First-principles data

Within r²SCAN+U+rVV10, Cu2AuBr8 in C2/m, monoclinic is found to have a Bader volume averaged over Cu sites of 15.3 Å^3, a Bader volume averaged over Au sites of 21.0 Å^3 and a Bader volume averaged over Br sites of 34.1 Å^3.